First-principles data

At the r²SCAN+rVV10 with HSE06 band edges level, Cmme Pb$_2$OClF (001) covered by P6$_3$mc CdSe (11$\bar{2}$0) shows a valence band offset (CdSe relative to Pb$_2$OClF) of 1.24 eV and a conduction band offset (CdSe relative to Pb$_2$OClF) of -0.64 eV. According to r²SCAN+rVV10, CsTmCdTe3 (Cmcm) (at 300 K) has a phonon thermal conductivity of 1.1 W/(m·K), a k$_L$ (no isotope scattering) of 1.1 W/(m·K), a κ$_{ph}$ with boundary scattering for 100 nm grains of 0.88 W/(m·K), a lattice thermal diffusivity of 0.99 mm²/s, a volumetric heat capacity at constant volume of 1.12 MJ/(m³ K) and a heat-capacity-weighted anharmonic phonon linewidth as a percentage of frequency of 2.0. At the r²SCAN level, Cs2Rb4Au2O (I4/mmm) shows a DOS at the Fermi level of 0.66 per eV per atom. At the PET-OMAD-S (machine-learned potential) level, Zr2AuB2 (Cmmm) shows a lowest ω$_{opt}$(Γ) (< 0 if imaginary) of 94.18 cm⁻¹. At the r²SCAN level, the (100) surface plane of A15 Cr$_3$Si shows a surface energy of 2.4 J/m2. According to PBEsol, BiPTe (Pnma) has a volume of 27 A^3/atom. At the MGGAC level, hexagonal ZrP (P6$_3$/mmc) shows a mean density of states in a window of roughly ±0.4 eV centred on E$_F$ of 0.310 states/eV per atom. According to r²SCAN, the (110) surface plane of monoclinic TaRbO$_3$ has a surface energy of 0.5 J/m2. According to r²SCAN with HSE06's shift, non-crystalline ZnO-In$_2$O$_3$-MgO-Ga$_2$O$_3$ (molar ratio 69.1:17.6:9.7:3.6) (remark: a learned potential made the glass) has a real part of the refractive index at 633 nm of 2.092. At the r²SCAN+rVV10 level, C$_7$H$_9$FO$_2$ (C2/c) shows an energy separation ΔE to the next valence band of 0.00 eV. At the r²SCAN level, YRuGa3 (Pm-3m) shows an unscreened plasma frequency of 3.45 eV, a Fermi-surface rms average of v$_F$ of 4.80 ×10⁵ m/s and a product of electrical resistivity ρ and carrier mean free path λ of 21.4 ×10⁻¹⁶ Ω m². At the r²SCAN level, AgRhZr$_4$ (P4/mmm) shows a calculated bandgap energy of 0.0 eV. At the r²SCAN+rVV10 level, Rb3Sc3NpS8 (R-3m) shows a ΔE$_f$ of -2.0 eV atom⁻¹. At the r²SCAN+rVV10 level, P63/mmc InSe(0001) on F-43m BAs(111)B shows a work of separation of 0.236 J/m2 and a d$_{min}$ (film–substrate) of 3.67 angstrom. At the r²SCAN+D3(BJ)-ATM level, YGe$_3$ (Cmcm) (at 4 GPa) shows a volume of 20 A^3/atom. At the r²SCAN level, SrZnPF (P4/nmm) (at 300 K) shows a frequency below which phonons contribute 50% of κ$_L$ of 63 cm⁻¹ and a frequency below which phonons contribute 90% of κ$_L$ of 132 cm⁻¹.